triclinic Ta₃Ni₇ [P1̄, No. 2], gap: HSE06
functional: r²SCAN+rVV10, with independent particles
absorber thickness for OD = 3 at λ = 193 nm: 43 nm
optical constant n of the film at a wavelength of 193 nm: 1.26
film extinction coefficient at 193 nm: 2.55